Calculated properties

At the r2SCAN level, Ca2La5Y (I4/mmm, no. 139) shows a η of the EFG at Ca of 0.00 and a η of the EFG at Y of 0.00.